First-principles data

monoclinic Ge2ScSbTe5 (space group Cm) by DFT (PBEsol) → volume of the unit cell (18 atoms) 522.7 Å³, volume per atom 29.04 Å³
Cs2CoFeSe4 (space group C2) by r2SCAN+rVV10 → volume of the conventional unit cell 491.7 Å³, number of formula units Z 2
Ti5NiSn2 (space group I4/mcm) by DFT (PBEsol) → conventional cell volume 540.2 Å³, number of atoms in the cell 32, volume per atom 16.88 Å³
tetragonal KBa2Cr2F11 (space group I4/mmm) by r2SCAN+U → unit-cell volume 527.7 Å³, number of atoms in the cell 32, volume per atom 16.49 Å³
hexagonal EuNiSb (space group P6_3/mmc) by r2SCAN meta-GGA → unit-cell volume (Z = 2) 142.0 Å³
monoclinic Ag4SbAs3Se4 (space group Pm) by DFT (PBEsol) → unit-cell volume 309.1 Å³, number of formula units Z 1, volume per atom 25.75 Å³
NaSr6NiTi2O12 (space group R32) by r2SCAN meta-GGA → unit-cell volume (hexagonal axes, Z = 3) 904.2 Å³
HfTiS4 (space group P-3m1) by r2SCAN+D3(BJ)-ATM → unit cell volume 125.8 Å³, number of formula units Z 1, volume per atom 20.97 Å³